cubic Mg<sub>3</sub>Si<sub>6</sub>As<sub>8</sub> (space group P4<sub>3</sub>32) | r2SCAN shifted to the HSE06 gap | direct absorption at 589 nm 0.00 per μm | efficiency of an ideal solar cell 0.5 μm thick by direct absorption 14.9 %
cubic RbPbCl<sub>3</sub> | r2SCAN+rVV10 shifted to the HSE06 gap | direct absorption at 589 nm 0.00 per μm | efficiency of an ideal solar cell 0.5 μm thick by direct absorption 9.0 %